compound	space group	theory	result
SiS₂	Pna2₁	SCAN+rVV10	cell volume (Z = 4) 257.7 Å³
YCu4P2	R-3m	r2SCAN	unit cell volume (hexagonal axes) 299.7 Å³; number of formula units Z 3
Hf₂V₃Mn	R3̄m	AM05	unit cell volume (hexagonal axes) 271.6 Å³; number of atoms in the cell 18
LaHg₂Zn	Fm3̄m	LDA	conventional cell volume 362.1 Å³; number of atoms in the cell 16; volume per atom 22.63 Å³